At the r2SCAN with HSE06 band edges level, the H_i defect in In2ZnAg2S5 in Cm, #8 shows a charge-state transition level (+/0) referenced to the VBM of 1.22 eV and a charge-state transition level (+/0) under the CBM of 0.02 eV. At the r2SCAN level, ordered AlTe0.5S0.5 in P4/mmm, #123 (remark: without LO-TO splitting) shows a highest Γ-point phonon frequency of 289 cm^-1.